DFT results

Compound  Space group  Method  Result
Mg$_3$Zn$_3$S$_2$Se$_4$  Cm  PBEsol  elastic Debye temperature 272.9 K; hole mass (harmonic mean over directions) 0.408 m_e
MgZr$_2$S$_4$  P2/m  r2SCAN  plasma frequency 3.57 eV; rms Fermi velocity 5.24 ×10⁵ m/s; resistivity times mean free path 21.4 ×10⁻¹⁶ Ω m²; lowest plasma frequency 1.19 eV; highest plasma frequency 4.73 eV; resistivity times mean free path along best axis 12.7 ×10⁻¹⁶ Ω m²